crystal	symmetry	case	theory	remark	result
BaGe(IO3)6	R3	-	r²SCAN	-	closest I–O contact distance 1.80 angstrom; closest Ge–O contact distance 1.88 angstrom; closest Ba–O contact distance 2.80 angstrom
BaP₂Si₂	P4₂mc	-	r²SCAN	-	specific isochoric heat capacity cv at T = 298 K 0.421 J/(g K)
CaPtAu3	Cmcm	-	r²SCAN	-	⟨V_Bader⟩(Ca) 13.6 Å³; ⟨V_Bader⟩(Pt) 20.0 Å³; ⟨V_Bader⟩(Au) 22.5 Å³
CrCs₂O₁₂Pu₃	R3̄m	-	r²SCAN	-	calculated band gap 0.55 eV
HfH₂/diamond(110)	-	-	r²SCAN	-	interface energy 3.39 J m-2
CuF₆NiTl₂	P4/mmm	-	r2SCAN+U	-	largest local spin moment inside an integration sphere 1.74 μB
MgGeP₂(100) on top of MgSiAs₂(100), fit 2	-	-	HSE	not checked against measurements	VBO (MgGeP₂ − MgSiAs₂) -0.28 eV; CBO (MgGeP₂ − MgSiAs₂) 0.05 eV
Ba₄C₂CuNaO₁₀	I4̄2m	-	r²SCAN	-	vibrational free energy at 50 K 74 meV per atom; vibrational free energy at 100 K 71 meV per atom; vibrational free energy at 200 K 58 meV per atom; vibrational free energy at 298 K 36 meV per atom; vibrational free energy at 600 K -64 meV per atom; vibrational free energy at 1000 K -250 meV per atom
IrO₄Rb₄	C2/m	-	r²SCAN	-	TCW -13 K
Cu₂Ga₂HfZr	P6̄m2	-	r²SCAN	-	free-carrier plasma frequency 2.72 eV; root-mean-square Fermi velocity 4.55 ×10⁵ m/s; figure of merit ρ0λ 32.6 ×10⁻¹⁶ Ω m²; minimum plasma energy ħω_p 1.92 eV; maximum plasma frequency 3.05 eV; product of bulk resistivity and mean free path (ρ0λ) along the optimal axis 27.0 ×10⁻¹⁶ Ω m²
As₂O₆SnTl₂	P3̄m1	-	r2SCAN+rVV10	-	E_hull 17 meV per atom; E_coh per atom 4.22 eV/atom; ρ 7.04 g cm⁻³; energy of formation including the spin-orbit interaction -1.335 eV/atom
Ag₅Mg	Amm2	-	r²SCAN	-	average Mg Bader charge 1.53 e; average Ag Bader charge -0.31 e
C10H8O2	P-1	-	r2SCAN+rVV10	-	density of states effective mass for electrons 7.2 m_0; NC (300 K) 4.9e+20 cm⁻³; splitting between the lowest and second-lowest conduction bands 0.07 eV; valence-band hole effective mass 12 m_0; mdh* 16 m_0; 300 K effective density of valence-band states NV 1.6e+21 cm⁻³
BaCl₈In₂Zr	P2/m	-	r2SCAN+SOC	-	SOC-induced valence-band spin splitting 0.00 meV; k-linear spin-splitting coefficient of the valence band 0.00 eV Å; spin splitting of the conduction band 0.00 meV; CB spin-splitting coefficient α 0.00 eV Å
LaTeF	P63/mmc	-	HISS+SOC	-	calculated band gap 1.62 eV
HgCdTe2	Pmn21	electrons	r2SCAN+SOC	The undoped crystal's own electrons and holes change the coefficient by 10 μV/K or more up to 10¹⁸ per cm³ at 600 K and up to 10¹⁸ at 900 K, and the second set's often at heavier doping and lower temperature too. Those values hang on the gap, and on giving electrons and holes the same relaxation time. r2SCAN usually makes a gap too narrow. HSE06 gives these bands a gap of 0.45 eV	maximum PF/τ at 600 K with a Seebeck coefficient of at least 100 μV/K in magnitude 1.7 ×10¹⁰ W/(m K² s); maximum PF/τ at 900 K with a Seebeck coefficient of at least 100 μV/K in magnitude 3.5 ×10¹⁰ W/(m K² s)
GeO₅Sr₃	P4/ncc	O vacancy defect, site 4c at 0.25 0.25 0.21	r2SCAN with HSE06 band edges	further charges may be stable	ZPL (h⁺ capture at q = +1) 2.91 eV; structural relaxation energy after a defect of charge +1 captures a hole 1.09 eV; mean energy of the phonons coupled to hole capture by a centre of charge +1 40 meV; lower limit on the Huang–Rhys factor for hole capture by a center of charge +1 27.1; classical barrier for nonradiative hole capture in charge state +1 0.75 eV; peak emission energy Eem for hole capture at charge +1 (if radiative) 1.81 eV
BRh₆Zn₅	Immm	-	r²SCAN	-	closest Rh–B contact distance 2.35 angstrom; closest Rh–Zn contact distance 2.48 angstrom
BaCu₂Ge₃O₉·H₂O	Cmcm	-	r²SCAN	-	300 K effective density of valence-band states NV 3.9e+20 cm⁻³; E(VB) − E(VB−1) in the spin channel of the valence-band maximum 0.00 eV; separation of the valence-band edges of the two spin channels 0.39 eV
Fe₄RuSc	F4̄3m	-	r²SCAN	-	magnetic moment at the Sc site -0.41 μB; magnetic moment at the Fe site 2.78 μB; magnetic moment at the Ru site 1.33 μB
AlInS₈W₂	C2/m	C2/m order with 0% unlike pairs	GGA-PBEsol	-	atomic volume 18.9 Å^3/atom
Au₂Ba₈IrPd	P2/m	-	r²SCAN	-	total DOS at the Fermi energy calculated with SOC 0.48 per eV per atom
crystalline Al₃Mo deposited on Al₂O₃, with 7 O/nm² at the interface	-	-	r²SCAN	a learned potential made the glass	separated-electrode WF 4.279 eV; rigid work of separation 2.045 J m-2
F₆NiPt	P3̄1c	-	r2SCAN+U	-	B/G 1.92; longitudinal acoustic velocity 4.12 km/s; shear sound velocity 2.29 km/s; mean sound velocity vm 2.55 km/s; Debye temp. 334 K; κ_min 0.94 W/m·K
HfLa₃Rb₃S₈	R3̄m	-	r2SCAN+rVV10	-	energy spacing of the two uppermost valence bands 0.00 eV
bilayer with GaS on top of MgPSe₃	-	-	r2SCAN+rVV10	-	adhesion energy 12.13 meV/Å²; interlayer distance 3.542 angstrom; potential step due to the interface dipole 0.008 eV
zinc silicon nitride (ZnSiN₂)	R3m	at 2.5 GPa	PET-OMAD-S+D3(BJ) (machine-learned potential)	-	atomic volume 10.1 Å^3/atom
MnZnZr₂	P4/mmm	-	r²SCAN	-	wavelength of the reflectance dip 440 nm; reflectivity at the bottom of the spectral dip 43 %
rubidium tetratitanate (Rb₂Ti₄O₉)	C2/m	-	r²SCAN	-	E_f -3.11 eV/atom
silicon dioxide (SiO₂)	P6₃22	substitutional Re impurity at the Si site, 25% Re	WC	-	total spin moment ms of the cell 1 μB
AlTa3(PO4)6	R3	-	r²SCAN	-	single-crystal elastic constant C11 201 GPa; single-crystal elastic constant C12 70.2 GPa; single-crystal elastic constant C13 73.8 GPa; single-crystal elastic constant C33 82.1 GPa; single-crystal elastic constant C44 62.1 GPa; single-crystal elastic constant C14 -10.5 GPa
high-pressure clinoenstatite (magnesium metasilicate)	C2/c	substitutional Ag impurity at the Si site, 1 in 8	r2SCAN+rVV10	-	total spin moment ms of the cell 1 μB; maximum spin magnetic moment on a single atom 0.641 μB